Computed values

RbNi3Te3 in Fmmm, #69; r2SCAN+rVV10; unit cell volume (56 atoms): 1446 Å³; volume per atom: 25.82 Å³
Sc2Hf3Ir3Cu2Sn2Sb3 in R3m, #160; r²SCAN; unit cell volume (hexagonal axes, 45 atoms): 920.7 Å³
HoRh4Si2 in Pnma, #62; r²SCAN; unit-cell volume (Z = 4): 410.8 Å³
KMn2F6 in Fm-3m, #225; r2SCAN+U; unit cell volume (36 atoms): 519.5 Å³
GeBi4STe6 in P-3m1; LDA; conventional cell volume: 366.5 Å³; number of atoms in the cell: 12
LaRh2Si2N in I4/mmm, #139; SevenNet-l3i5 (machine-learned potential); conventional cell volume: 194.8 Å³; number of formula units Z: 2
Cr3Ru3SiP2 in P-62m, #189; PBE; unit cell volume: 120.2 Å³; number of formula units Z: 1
ordered ScHf0.5Zr1.5Al3 in C2, #5; PET-MAD-S 1.6 (machine-learned potential); unit cell volume: 915.9 Å³; number of atoms in the cell: 48; volume per atom: 19.08 Å³
Ca2GaGe in P2_1/m, #11; r²SCAN; volume of the unit cell: 203.1 Å³; number of atoms in the cell: 8; volume per atom: 25.39 Å³
Ge7Si5 in P3m1; PET-OMat-S (machine-learned potential); unit-cell volume (12 atoms): 267.2 Å³
Ag5Cu3 in P4/mmm, #123; PBEsol; volume of the conventional unit cell (8 atoms): 117.4 Å³
Bi4Se3Te3 in R3m, #160; r2SCAN+D3(BJ); cell volume (hexagonal axes): 955.4 Å³; number of formula units Z: 3
TiTaWRu3 in P3m1, #156; PET-MAD-S 1.6 (machine-learned potential); cell volume: 90.78 Å³; number of atoms in the cell: 6
CoPd12Zn3 in P4/mmm; r²SCAN; unit cell volume: 231.0 Å³; number of formula units Z: 1
Fe2CoNi5 in P2/m, #10; r²SCAN; unit cell volume (Z = 1): 86.95 Å³
MgAg2 in Immm, #71; PET-MAD-S 1.6 (machine-learned potential); unit cell volume (Z = 2): 106.6 Å³; volume per atom: 17.77 Å³